{"formula": "Mg2SeS", "sg": "R-3m", "case": "S vacancy", "xc": "r²SCAN with HSE06 band edges", "emission width at 300 K (hole capture at charge +1) [eV]": 0.51}
{"formula": "VPt5", "sg": "Cmmm", "case": "on the lattice of TiPt5", "xc": "PBEsol+DMFT", "largest lasting moment of a d shell in the paramagnet [μB]": 0.816, "largest instantaneous moment of a d shell [μB]": 2.019, "mass enhancement of the quasiparticles": 1.326}
{"formula": "hexagonal perovskite Ta₄Ba₅O₁₅", "case": "(011̄1) facet, top layer O, then Ba, from the bulk band edges", "xc": "DFT (r2SCAN)", "surface electron affinity [eV]": 0.11}
{"formula": "ideal β-cristobalite SiO₂", "measured": "refractive index 1.393 (dodecasil 3C, at 589 nm, mean index, guest-free microporous framework); SiO2 (amorphous): electronic permittivity 2.098 (extrapolated from visible refractive index, refractive index dispersion); SiO2 (quartz, P3121): size of the birefringence 0.0093 (single crystal, at 486 nm)", "xc": "DFT (r2SCAN)", "remark": "has imaginary modes", "electronic permittivity": 2.01, "refractive index": 1.42, "birefringence": 0.000, "reflectance below the gap": 0.030, "electronic polarisability [Å³ per formula unit]": 3.04, "highest polar longitudinal frequency [cm-1]": 1291}
{"formula": "Ge₀.₂₆Te₀.₃₁Se₀.₄₃ glass", "xc": "r²SCAN+rVV10", "remark": "a learned potential made the glass", "harmonic heat capacity (500 K) [J/(g K)]": 0.265, "harmonic heat capacity (600 K) [J/(g K)]": 0.267}
{"formula": "Zr₂Sc₃MgN₆", "sg": "No. 12", "xc": "DFT (r2SCAN)", "states at the Fermi level per eV per atom of its element (Sc 3d)": 0.22, "states at the Fermi level per eV per atom of its element (Zr 4d)": 0.32, "states at the Fermi level per eV per atom of its element (N 2p)": 0.045}
{"formula": "In2AsP", "sg": "I-42d", "xc": "r²SCAN + spin-orbit coupling", "remark": "The undoped crystal's own electrons and holes change the coefficient by 10 μV/K or more up to 10¹⁸ per cm³ at 600 K and up to 10¹⁹ at 900 K, and the second set's often at heavier doping and lower temperature too. Those values hang on the gap, and on giving electrons and holes the same relaxation time. r2SCAN usually makes a gap too narrow. HSE06 gives these bands a gap of 0.88 eV", "undoped conductivity over relaxation time (a, 300 K) [×10¹⁸ per Ω m s]": 2.7e-05, "undoped conductivity over relaxation time (a, 600 K) [×10¹⁸ per Ω m s]": 0.016, "undoped conductivity over relaxation time (a, 900 K) [×10¹⁸ per Ω m s]": 0.17, "undoped conductivity over relaxation time (c, 300 K) [×10¹⁸ per Ω m s]": 2.7e-05, "undoped conductivity over relaxation time (c, 600 K) [×10¹⁸ per Ω m s]": 0.017, "undoped conductivity over relaxation time (c, 900 K) [×10¹⁸ per Ω m s]": 0.18}
{"formula": "Sr₅As₂P₆", "sg": "No. 12", "xc": "r²SCAN+rVV10", "computed band gap [eV]": 1.29}
{"formula": "Cd7HgS8", "sg": "P3m1", "xc": "DFT (r2SCAN)", "remark": "without LO-TO splitting", "highest zone-center phonon [cm-1]": 295}
{"formula": "Pt₈MgY₃", "sg": "No. 160", "xc": "DFT (r2SCAN)", "field gradient Vzz (Mg) [×10²¹ V/m²]": -0.36, "field gradient's asymmetry (Mg)": 0.00, "quadrupole coupling size (Mg) [MHz]": 1.72, "highest NQR line (Mg) [MHz]": 0.515}
{"formula": "ordered Mg₀.₅Cd₀.₅SnAs₂", "sg": "No. 82", "case": "cadmium antisite on the magnesium site, at the allowed chemical potentials that minimize its formation energy", "xc": "r²SCAN+rVV10 with HSE06 band edges", "formation energy with Fermi level at valence band top (charge 0) [eV]": 0.03}
{"formula": "L10 PtFe", "case": "at 8 GPa", "xc": "hybrid DFT (HSE06)", "computed band gap [eV]": 0.00}
{"formula": "USr₂O₅", "sg": "No. 14", "xc": "DFT (r2SCAN)", "bulk modulus [GPa]": 96}
{"formula": "RbVF₄·2H₂O", "sg": "No. 15", "case": "(100) facet, top layer a half-occupied layer of Rb, then H, from the bulk band edges", "xc": "r²SCAN+U", "surface electron affinity [eV]": 2.64}
{"formula": "Ce₄N₂Se₃", "sg": "No. 15", "xc": "DFT (r2SCAN)", "magnetisation [T]": 0.21, "spin polarisation at Fermi level [%]": 95}
{"formula": "V6NiGa", "sg": "Pm-3", "xc": "DFT (r2SCAN)", "electrons per atom (filled shells, V 3d)": 4.0, "band centre from the Fermi level (filled shells, V 3d) [eV]": -1.67, "electrons per atom (filled shells, Ni 3d)": 8.7, "band centre from the Fermi level (filled shells, Ni 3d) [eV]": -2.67, "electrons per atom (filled shells, Ga 4s)": 1.2, "band centre from the Fermi level (filled shells, Ga 4s) [eV]": -7.55}